{"compound": "Nb2VN3", "space_group": "P-6m2", "method": "DFT (LDA)", "cell volume [Å³]": 58.96, "number of atoms in the cell": 6}
{"compound": "Al(CO3)(OH)", "space_group": "P21, no. 4", "method": "hybrid DFT (HSE06)", "cell volume [Å³]": 149.0, "number of formula units Z": 2}